Computed values

Within PBEsol, Sc6TiTe2 (No. 189) is found to have a unit cell volume (9 atoms) of 201.5 Å³.

TlPt2Se3 (No. 166) was studied in r2SCAN+rVV10, where its unit cell volume (hexagonal axes, 36 atoms) equals 856.1 Å³ and its volume per atom equals 23.78 Å³.

Within PBEsol, SnGe2O6 (C2) is found to have a unit cell volume of 264.2 Å³ and a number of atoms in the cell of 18.

Within r2SCAN+U, Ba2MnF7 (C2/c) is found to have a unit cell volume (40 atoms) of 643.6 Å³ and a volume per atom of 16.09 Å³.

Sb4Se3 (No. 166) was studied in PBE, where its unit cell volume (hexagonal axes) equals 618.2 Å³ and its number of atoms in the cell equals 21.

Rb2Zn3O4 (No. 15) was studied in r2SCAN+rVV10, where its unit cell volume equals 545.4 Å³ and its number of atoms in the cell equals 36.

Within HSEsol, SrC6 (No. 166) is found to have a unit cell volume (hexagonal axes, 21 atoms) of 232.3 Å³.

K2GeBr4 (I4/mmm) was studied in MS0, where its unit cell volume equals 498.6 Å³ and its number of atoms in the cell equals 14.

Within MACE-MPA-0+D3(BJ) (machine-learned potential), Li2Mg2CO (No. 160) is found to have a unit cell volume (hexagonal axes, 18 atoms) of 196.8 Å³.

AuOH (No. 70) was studied in BLYP, where its unit cell volume (48 atoms) equals 580.6 Å³ and its volume per atom equals 12.09 Å³.

Within PET-OMAD-S (machine-learned potential), TiVSi4 (No. 22) is found to have a unit cell volume (24 atoms) of 315.1 Å³.

Within PET-MAD-S 1.6 (machine-learned potential), SnGeS4 (P21) is found to have a unit cell volume of 328.2 Å³, a number of formula units Z of 2 and a volume per atom of 27.35 Å³.

PbCrO4 (P21/c) was studied in HSE06+D3 (remark: D3 may have made this false), where its unit cell volume equals 344.6 Å³ and its number of atoms in the cell equals 24.

NaBeSb (No. 129) was studied in SevenNet-0 (machine-learned potential), where its unit cell volume equals 132.9 Å³ and its number of atoms in the cell equals 6.

Within r²SCAN, Y2ZnRuO6 (P21/m) is found to have a unit cell volume (Z = 2) of 244.6 Å³ and a volume per atom of 12.23 Å³.

Ni8RuTe8 (No. 225) was studied in r²SCAN, where its unit cell volume equals 1376 Å³ and its number of atoms in the cell equals 68.

Within MACE-MPA-0 (machine-learned potential), dolomite CaMgC2O6 (R-3) is found to have a unit cell volume (hexagonal axes, 30 atoms) of 330.8 Å³.

Within PBEsol, HfTi3Ge4 (No. 47) is found to have a unit cell volume of 130.0 Å³ and a number of formula units Z of 1.

Tl2HgSe2 (Pbam) was studied in LDA, where its unit cell volume equals 270.1 Å³, its number of formula units Z equals 2 and its volume per atom equals 27.01 Å³.

AlMo2N5 (No. 13) was studied in r²SCAN, where its unit cell volume (32 atoms) equals 543.0 Å³ and its volume per atom equals 16.97 Å³.

EuRu2CP (Cmcm) was studied in r²SCAN, where its unit cell volume equals 300.4 Å³, its number of formula units Z equals 4 and its volume per atom equals 15.02 Å³.

Within MACE-MPA-0+D3(BJ) (machine-learned potential), AgLiNb2O6 (R3) is found to have a unit cell volume (hexagonal axes) of 353.5 Å³ and a number of atoms in the cell of 30.

Within HSE06, perovskite yttrium orthoscandate is found to have a unit cell volume of 243.9 Å³, a number of formula units Z of 4 and a volume per atom of 12.20 Å³.

InLaTe2 (No. 160) was studied in PBEsol, where its unit cell volume (hexagonal axes) equals 430.0 Å³ and its number of atoms in the cell equals 12.